Computed values

Calculations on interstitial N in InAlN2 (I-42d) with DFT-HSE06 yield a transition level above valence band (+2/+1) of 0.62 eV, a transition level below conduction band (+2/+1) of 1.91 eV, a transition level above valence band (+1/0) of 1.99 eV and a transition level below conduction band (+1/0) of 0.54 eV. Calculations on Al₄NP₃ (No. 221) with PET-OMat-S (machine-learned potential) yield a volume of 14.5 Å³ per atom. Calculations on the GeNTe(001) surface (No. 12) (terminated by N over N and, on the other side, terminated by Te over Ge) with r²SCAN+rVV10 yield a mean tensile surface stress averaged over directions of -0.6 N/m. With r²SCAN+rVV10 and r²SCAN, we obtain for ordered Ba₀.₇₅Sr₀.₂₅S (No. 65) a hole Frohlich coupling of 2.92, a hole polaron binding of 99 meV, a hole polaron mass of 1.9 m_e and a mean longitudinal polar phonon of 32 meV. Calculations on LiMnO₂ (No. 59) with r²SCAN+U yield a mean phonon frequency (Li) of 321 cm-1, a mean phonon frequency (Mn) of 283 cm-1 and a mean phonon frequency (O) of 425 cm-1. Calculations on a vanadium dopant on an Ag site in orthorhombic AgCl₂Cs (at the allowed chemical potentials that minimize its formation energy) with r²SCAN+rVV10 with HSE06 band edges (remark: further charges may be stable) yield a formation energy with Fermi level at valence band top (charge +3) of 0.34 eV, a formation energy with Fermi level at valence band top (charge +2) of -0.58 eV, a formation energy with Fermi level at valence band top (charge +1) of 0.34 eV and a formation energy with Fermi level at valence band top (charge 0) of 3.37 eV. With r²SCAN with HSE06 band edges, we obtain for a N dopant on a Se site in CuHfScSe₄ (No. 74) (Wyckoff site 8h, x = 0, y = 0.01, z = 0.25, growth conditions giving the lowest defect formation energy) a formation energy with Fermi level at valence band top (charge 0) of 1.46 eV and a formation energy with Fermi level at valence band top (charge -1) of 1.47 eV. With DFT-r2SCAN, we obtain for BaIr₂Sb₂ (No. 139) a formation energy of -0.56 eV per atom. With r²SCAN+rVV10, we obtain for BaHHgSb (No. 156) a mean Bader basin volume (Ba) of 27.7 Å³, a mean Bader basin volume (Hg) of 27.2 Å³, a mean Bader basin volume (Sb) of 37.5 Å³ and a mean Bader basin volume (H) of 9.3 Å³. With DFT-r2SCAN, we obtain for normal spinel Mg₂O₄Sn a mean Bader charge (Mg) of 1.76 e, a mean Bader charge (Sn) of 2.40 e and a mean Bader charge (O) of -1.48 e. Calculations on As₃Ba₃NbO (No. 62) (calculated at 300 K) with r²SCAN+rVV10 yield a lattice thermal conductivity of 2.1 W/(m K), an isotopically pure lattice thermal conductivity of 2.1 W/(m K), a lattice thermal conductivity in 100 nm grains of 1.5 W/(m K), a lattice thermal diffusivity of 1.7 mm²/s, an isochoric heat capacity of 1.22 MJ/(m³ K) and a heat capacity weighted anharmonic linewidth percent of frequency of 1.3. Calculations on NZr₃ (No. 167) with DFT-r2SCAN yield a bulk modulus of 140 GPa. Calculations on Zr2CoZn (P4/mmm) with DFT-r2SCAN yield a mean Bader basin volume (Zr) of 15.8 Å³, a mean Bader basin volume (Co) of 18.9 Å³ and a mean Bader basin volume (Zn) of 19.6 Å³. With r²SCAN+rVV10, we obtain for TiRu2P3 (Pnma) a volume of 14.2 Å³ per atom. Calculations on C10H14Br2Ru (P-1) with r²SCAN+SOC yield a valence spin splitting of 0.00 meV, a valence spin splitting coefficient α of 0.00 eV Å, a conduction spin splitting of 0.00 meV and a conduction spin splitting coefficient α of 0.00 eV Å. With DFT-r2SCAN, we obtain for Ga₄IrPtY₂ (No. 38) an electrons per atom (filled shells, Ga 4s) of 1.1, a band centre from the Fermi level (filled shells, Ga 4s) of -6.79 eV, an electrons per atom (filled shells, Ga 4p) of 2.2 and a band centre from the Fermi level (filled shells, Ga 4p) of -3.13 eV.